First-principles data

## eta2-AlCu, Ge atom occupying a Cu lattice site (site 3 of 3), substitution level 1/15
r2SCAN+SOC results
electronic density of states near the Fermi level (within about 0.4 eV): 0.233 states/eV per atom

## tetragonal Hf-Co-Zn compound Hf4CoZn in P4/mmm
GAM results
average volume per atom: 18.9 Å^3/atom

## triclinic C8H16CoO12 in P-1
r2SCAN+U+rVV10 results
closest H–O contact distance: 0.97 Å
closest H–C contact distance: 1.08 Å
closest C–O contact distance: 1.25 Å
shortest C–C distance: 1.39 Å
closest Co–O contact distance: 2.04 Å

## monoclinic NaV2O4 (sodium vanadium oxide) in C2/c
DFT-r2SCAN results
ρ: 3.79 g/cm3
ΔE vs. competing phases: 46 meV/atom
atomization energy per atom: 5.63 eV atom⁻¹